DFT results

| Crystal | Symmetry | Functional | Result |
|---|---|---|---|
| tetragonal CsPb2Br5 | - | r2SCAN+rVV10 | volume of the conventional unit cell 1070 Å³; number of atoms in the cell 32 |
| chalcopyrite copper aluminum disulfide | - | DFT (r2SCAN) | volume of the conventional unit cell (16 atoms) 293.7 Å³; volume per atom 18.36 Å³ |
| C15 TaV2 | - | DFT (r2SCAN) | volume of the conventional unit cell (Z = 8) 357.8 Å³ |
| Ge7Si | Cm | GFN1-xTB (tight binding) | volume of the conventional unit cell 384.8 Å³; number of formula units Z 2 |
| ScGaAu2O6 | P2/m | MACE-MPA-0 (machine-learned potential) | volume of the conventional unit cell 128.9 Å³; number of formula units Z 1 |
| monoclinic CaReO3 | P2_1/m | DFT (r2SCAN) | volume of the conventional unit cell 224.4 Å³; number of atoms in the cell 20; volume per atom 11.22 Å³ |
| triclinic MgCdSi | P1 | DFT (r2SCAN) | volume of the conventional unit cell 1659 Å³; number of formula units Z 26 |
| monoclinic Pb7O4(BO3)Br3 | C2/c | optB88-vdW | volume of the conventional unit cell 3152 Å³; number of atoms in the cell 144; volume per atom 21.89 Å³ |
| rhombohedral Rb3AlGa2Bi3H3 | R3 | hybrid DFT (HSE06) | volume of the conventional unit cell (hexagonal axes, 36 atoms) 1016 Å³; volume per atom 28.22 Å³ |
| orthorhombic Fe3Rh4In | Pmmm | DFT (PBEsol) | volume of the conventional unit cell (8 atoms) 110.8 Å³ |
| trigonal HgZn2SeTe2 | P3m1 | DFT (PBEsol) | volume of the conventional unit cell 168.9 Å³; number of atoms in the cell 6 |
| AgIn2AsSe2 | I-4m2 | DFT (PBEsol) | volume of the conventional unit cell (Z = 2) 331.5 Å³ |
| cubic Cd24Be7GaSe32 | P-43m | r2SCAN+rVV10 | volume of the conventional unit cell 1629 Å³; number of atoms in the cell 64 |
| A15 Ti3Sb | - | DFT (PBEsol) | volume of the conventional unit cell (Z = 2) 136.7 Å³ |
| Si | Pbam | r2SCAN+rVV10 | volume of the conventional unit cell 494.4 Å³; number of atoms in the cell 24; volume per atom 20.60 Å³ |
| Li3FeF6 | R3 | r2SCAN+U | volume of the conventional unit cell (hexagonal axes) 294.6 Å³; number of atoms in the cell 30; volume per atom 9.820 Å³ |
| triclinic MgGa | P-1 | DFT (r2SCAN) | volume of the conventional unit cell (Z = 8) 303.5 Å³ |
| monoclinic BaLuLiTe3 | P2_1/m | hybrid DFT (HSE06) | volume of the conventional unit cell 396.7 Å³; number of formula units Z 2 |
| tetragonal aluminum tantalate | I4_1/amd | PET-OMAD-S (machine-learned potential) | volume of the conventional unit cell (24 atoms) 254.4 Å³ |
| rhombohedral Ni2Cu3 | R-3m | MEAM (force field) | volume of the conventional unit cell (hexagonal axes) 171.4 Å³; number of formula units Z 3 |
| monoclinic LiBe2F5 | C2 | DFT (r2SCAN) | volume of the conventional unit cell (16 atoms) 172.2 Å³ |
| cubic cobalt phosphoselenide | P2_13 | DFT (r2SCAN) | volume of the conventional unit cell (12 atoms) 174.0 Å³ |
| hexagonal Y5In3 | P6_3/mcm | DFT (r2SCAN) | volume of the conventional unit cell (Z = 2) 470.7 Å³ |
| trigonal TaW5 | P-3m1 | DFT (LDA) | volume of the conventional unit cell (Z = 1) 93.98 Å³ |
| tetragonal MgYScNi2 | I-4m2 | DFT (PBEsol) | volume of the conventional unit cell (Z = 2) 183.9 Å³; volume per atom 18.39 Å³ |
| rhombohedral Rb4LaY3Te8 | R-3m | r2SCAN+rVV10 | volume of the conventional unit cell (hexagonal axes, 48 atoms) 1811 Å³ |
| Hf3Te2S2Cl4 | P2 | HSEsol | volume of the conventional unit cell 312.8 Å³; number of atoms in the cell 11 |
| orthorhombic Sr2MgBi2 | Cmc2_1 | DFT (PBEsol) | volume of the conventional unit cell 693.2 Å³; number of atoms in the cell 20 |
| Cs4WO5 | I4 | hybrid DFT (HSE06) | volume of the conventional unit cell 480.1 Å³; number of formula units Z 2 |
| CdHg3S4 | P-43m | rSCAN | volume of the conventional unit cell 207.6 Å³; number of formula units Z 1 |
| MoAl12 | Im-3 | SevenNet-0 (machine-learned potential) | volume of the conventional unit cell 435.9 Å³; number of formula units Z 2 |
| monoclinic molybdenum disulfide | C2/m | r2SCAN+rVV10 | volume of the conventional unit cell (Z = 4) 216.8 Å³; volume per atom 18.06 Å³ |